Calculated properties

compound & space group & system & method & remark & result \\
\hline
ordered CuGaTe1.5S0.5 & #5 & magnesium incorporated on the copper sublattice, in the growth environment that most promotes this defect & r2SCAN+rVV10 with HSE06 band edges & - & energy of formation for net charge +1 with the electron chemical potential at the VBM 0.39 eV; energy of formation for net charge 0 with the electron chemical potential at the VBM 1.86 eV; energy of formation for net charge -1 with the electron chemical potential at the VBM 3.62 eV \\
lithium cadmium phosphide (Li4CdP2) & #9 & - & r2SCAN+rVV10 & - & cell volume per atom 15.5 Å³/atom \\
ordered Cd0.25Zn0.75Te & #215 & - & r2SCAN+rVV10 & - & principal EFG component V_zz at the Cd site 0.00 ×10²¹ V/m²; principal EFG component V_zz at the Zn site -0.93 ×10²¹ V/m²; EFG asymmetry (Zn) 0.00; unsigned quadrupole coupling constant (QCC) of Zn 2.73 MHz; Zn NQR frequency ν_NQR (highest line) 0.819 MHz; principal EFG component V_zz at the Te site -4.58 ×10²¹ V/m² \\
CuAu4ZnAl2 & R-3m & - & r²SCAN & - & partial DOS of Cu 3d states at E_F per eV and Cu atom 0.078; partial DOS of Au 5d states at E_F per eV and Au atom 0.062; partial DOS of Zn 3d states at E_F per eV and Zn atom 0.006; partial DOS of Al 3p states at E_F per eV and Al atom 0.31 \\
NaTlS2 & P-6m2 & - & PET-OMat-S (machine-learned potential) & - & cell volume per atom 27.9 Å³/atom \\
Y2RhGe2 & P4/mbm & - & r²SCAN & - & D(E_F) 0.44 per eV per atom \\
calcium silver cobalt fluoride (CaAgCoF6) & #29 & - & r2SCAN+U & - & largest local moment 2.61 μ_B; magnetisation μ_0M 0.00 T; energy by which FM order is favored over the best competing order -26 meV per magnetic atom \\
ordered YMg0.5Zn1.5 & #164 & - & r²SCAN & - & elastic tensor component C11 118 GPa; elastic tensor component C12 39.7 GPa; elastic tensor component C13 34.3 GPa; elastic tensor component C33 123 GPa; elastic tensor component C44 33.5 GPa; elastic tensor component C14 10.2 GPa \\
Ru-Pt-Ni-Al compound RuPtNi2Al2 & #99 & (110) surface plane, 3.9 Å thin film & r2SCAN+rVV10 & - & workfunction 4.95 eV \\
Cs-Cd-Bi compound CsCdBi & #129 & - & r2SCAN+SOC & - & density of states within about 0.2 eV of the Fermi energy 0.122 states/eV per atom \\
Cu-Ni-Co-Al compound CuNiCo6Al4 & #139 & - & PBEsol+SOC & - & total magnetic moment per atom 0.25 μB/atom \\
praseodymium magnesium silicide (PrMg6Si2) & #123 & - & r²SCAN & 4f moments left out & total magnetic moment per atom 0.00 μB/atom \\
Na5Dy4Si4O16F & #82 & - & r2SCAN shifted to the HSE06 gap & 4f levels left out & direct absorption edge (α = 1 μm⁻¹) 7.01 eV; theoretical absorption onset relative to the band gap 0.35 eV; direct absorption edge (α = 10 μm⁻¹) 7.77 eV; direct absorption coefficient at 589 nm 0.00 per μm; ideal PCE at 0.5 μm absorber thickness (direct transitions only) 0.0 % \\
rhombohedral double perovskite La2NiMnO6 & - & - & r2SCAN+U & - & theoretical lowest direct bandgap 2.38 eV \\
lutetium cobalt germanide (LuCo2Ge2) & #139 & - & r²SCAN & - & wavenumber of the lowest-lying optical phonon at the Brillouin zone centre (negative if imaginary) 104.2 cm⁻¹ \\
CsAgCl2 & P4/nmm & - & r²SCAN & - & wavenumber of the lowest-lying optical phonon at the Brillouin zone centre (negative if imaginary) 30.40 cm⁻¹ \\